r2SCAN+rVV10 run on AuKI2Br (I4/mmm) finished: quadrupole coupling size (I) = 1348 MHz, highest NQR line (I) = 404 MHz, field gradient Vzz (Br) = 43.5 ×10²¹ V/m², field gradient's asymmetry (Br) = 0.00, quadrupole coupling size (Br) = 325 MHz, highest NQR line (Br) = 163 MHz
r2SCAN+rVV10 run on In6Se7 (P2_1/m) finished: bulk modulus = 42 GPa
r2SCAN run on lisiguangite (PtCuBiS3) finished: band centre from the valence band top (filled shells, Pt 5d) = -3.53 eV, electrons per atom (filled shells, S 3p) = 4.6, band centre from the valence band top (filled shells, S 3p) = -3.96 eV
r2SCAN+rVV10 run on Sm4NBr2Cl3 (C2/m) finished: formation energy = -2.12 eV/atom
r2SCAN run on SnCe7O16 (Fm-3m) finished: bulk modulus = 191 GPa
r2SCAN run on Ga4NP3 (P3m1), under uniaxial strain of +2% in the [1-100] direction finished: lattice constant a = 3.745 Å, lattice constant c = 12.12 Å, density = 4.412 g/cm³, mean distance to the nearest neighbour = 2.204 Å, shortest distance from N to its first shell of neighbours = 1.960 Å, longest distance from N to its first shell of neighbours = 2.294 Å
r2SCAN+rVV10 run on C12H12N2O2S2 (P-1) finished: nearest neighbours (C–H) = 1.08 Å, nearest neighbours (C–O) = 1.22 Å, nearest neighbours (C–N) = 1.30 Å, nearest neighbours (C–C) = 1.39 Å, nearest neighbours (C–S) = 1.73 Å
r2SCAN run on IrSr3O6 (R-3c), (11-20) facet finished: surface energy = 0.97 J/m2
rev-vdW-DF2 run on Ga2NbV2 (P4/mbm) finished: density of states within about 0.2 eV of the Fermi level = 0.536 states/eV per atom
r2SCAN run on RhZrP (P2_1/m) finished: interband ε2 (3 eV) = 18, interband ε2 (5 eV) = 10
r2SCAN+rVV10 run on CaIn2SnTe4 (P2/m), at 300 K finished: median free path (heat carriers) = 6.2 nm, median speed (heat carriers) = 1.4 km/s, median lifetime (heat carriers) = 3.9 ps
r2SCAN+rVV10 run on NbNi2TeSe2 (P21/m) finished: layer thickness between outermost nuclei = 3.63 Å, layer spacing in the crystal = 6.62 Å, shortest contact between layers = 3.74 Å